Bi4O2S2TeSe (Cm, no. 8) by rVV10 -> unit cell volume (20 atoms) 521.7 Å³
YBiI6 (R3, no. 146) by DFT-LDA -> cell volume (hexagonal axes, Z = 3) 956.3 Å³, volume per atom 39.85 Å³
Nb3PdS6 (R-3, no. 148) by r²SCAN+D3(BJ) -> unit cell volume (hexagonal axes, Z = 3) 542.3 Å³, volume per atom 18.08 Å³
CsCl-type RuAl by SCAN -> cell volume V (2 atoms) 26.22 Å³, volume per atom 13.11 Å³